[DFT-r2SCAN] Hf5Fe4Pd (P4/mmm): volume dependence of the magnetic moment, ∂ln m/∂ln V = 3.48, bulk modulus (K) = 152 GPa
[DFT-r2SCAN] ScVPd6 (P4/mmm): volume dependence of the magnetic moment, ∂ln m/∂ln V = 2.24, bulk modulus (K) = 170 GPa